Simulation summary

When Cs3K2AgSb2 (cesium potassium silver antimonide) (space group #166) is calculated with GGA-PBEsol, the volume of the unit cell (hexagonal axes, 24 atoms) is 964.4 Å³.
We ran r2SCAN+rVV10 on C15H17N3O4S (space group P21) and found that its unit cell volume (Z = 2) is 738.4 Å³.
We ran GGA-PBEsol on Ca2Ag7AuP4 (calcium silver gold phosphide) (space group #6) and found that its unit cell volume (Z = 1) is 251.4 Å³ and its volume per atom is 17.96 Å³.
We ran EAM (force field) on CuAl2-type Zr2Ni and found that its unit cell volume (12 atoms) is 213.4 Å³ and its volume per atom is 17.78 Å³.
We ran r2SCAN+U+rVV10 on CuSeO4 (space group #2) and found that its unit-cell volume is 424.4 Å³ and its number of formula units Z is 6.
When Al2AsBi (space group #122) is calculated with r²SCAN, the volume of the conventional unit cell is 432.9 Å³ and the number of formula units Z is 4.
We ran GGA-PBEsol on MgIrNiGa intermetallic (space group #216) and found that its cell volume V (Z = 4) is 214.5 Å³.
We ran GGA-PBEsol on Th3SiBi2 (space group P-3m1) and found that its unit cell volume is 184.7 Å³, its number of atoms in the cell is 6 and its volume per atom is 30.78 Å³.
We ran EAM (force field) on Pd8Al (space group I4/mmm) and found that its conventional cell volume (18 atoms) is 268.5 Å³.
We ran GGA-PBEsol on A-type Lu2O3 and found that its conventional cell volume (5 atoms) is 62.73 Å³.
We ran GGA-PBEsol on AgTaO3 (silver tantalum oxide) (space group #167) and found that its cell volume (hexagonal axes) is 359.1 Å³ and its number of formula units Z is 6.
We ran PET-MAD-S 1.6 (machine-learned potential) on MgCu2TiTe4 (magnesium copper titanium telluride) (space group #82) and found that its unit cell volume is 459.5 Å³, its number of atoms in the cell is 16 and its volume per atom is 28.72 Å³.
We ran GGA-PBE on MgCo6Ge6 (space group P6/mmm) and found that its volume of the conventional unit cell is 171.5 Å³ and its number of atoms in the cell is 13.
We ran r²SCAN on AgHg intermetallic (space group #187) and found that its cell volume V is 39.88 Å³ and its number of atoms in the cell is 2.
We ran GGA-PBEsol on PtAl3 intermetallic (space group #123) and found that its volume of the conventional unit cell is 61.54 Å³ and its number of formula units Z is 1.
When rhombohedral BaTiO3 (space group #160) is calculated with CHGNet 0.3.0+D3(BJ) (machine-learned potential), the unit-cell volume (hexagonal axes, 15 atoms) is 196.8 Å³.
We ran HSE on ZnCr2O4 (zinc chromium oxide) (space group #227) and found that its cell volume is 575.7 Å³ and its number of atoms in the cell is 56.
When ordered AuAlS0.5Te0.5Se (space group #5) is calculated with GGA-PBEsol, the unit cell volume (16 atoms) is 382.4 Å³ and the volume per atom is 23.90 Å³.
When BeAlB (beryllium aluminum boride) (space group #216) is calculated with GGA-PBEsol, the volume of the unit cell is 120.7 Å³ and the number of formula units Z is 4.
We ran rigid-ion Morse (force field) on SiO2 (space group #33) (remark: doubtful) and found that its unit cell volume (Z = 4) is 181.5 Å³.
When InGaAl6As8 (space group P1) is calculated with GGA-PBEsol, the unit cell volume is 375.8 Å³ and the number of atoms in the cell is 16.
When HgGa2 intermetallic (space group #225) is calculated with GGA-PBE, the unit-cell volume is 281.2 Å³ and the number of atoms in the cell is 12.
We ran LDA on ZrNbCN (space group P4/mmm) and found that its volume of the conventional unit cell (Z = 1) is 44.94 Å³.
We ran HSEsol on Gd2CuO4 (gadolinium copper oxide) (space group #139) and found that its unit cell volume is 174.0 Å³ and its number of atoms in the cell is 14.
We ran r²SCAN on PtB (platinum boride) (space group #194) and found that its unit cell volume is 46.76 Å³, its number of formula units Z is 2 and its volume per atom is 11.69 Å³.
When Hf2C (hafnium carbide) (space group #164) is calculated with GGA-PBEsol, the cell volume V (Z = 1) is 48.19 Å³.
We ran rev-vdW-DF2 on alpha-Hg2MoO4 and found that its unit cell volume (28 atoms) is 462.6 Å³.
When InV3O9 (space group C2/c) is calculated with r2SCAN+U, the volume of the unit cell (52 atoms) is 870.5 Å³.
When Na2NiBr4 (sodium nickel bromide) (space group #55) is calculated with r²SCAN, the unit-cell volume is 353.6 Å³ and the number of atoms in the cell is 14.
We ran HSE on BaMgC2O6 (space group #148) and found that its unit cell volume (hexagonal axes) is 370.1 Å³, its number of atoms in the cell is 30 and its volume per atom is 12.34 Å³.
We ran r2SCAN+rVV10 on alpha-LiBO2 and found that its volume of the unit cell (Z = 4) is 143.0 Å³.
When ZnO (zinc oxide) (space group #216) is calculated with rigid-ion Morse (force field), the unit cell volume is 93.24 Å³ and the number of atoms in the cell is 8.